Calculated properties

1. Zr-Bi compound Zr10Bi7 (P-31m): r²SCAN heat of formation -0.46 eV atom⁻¹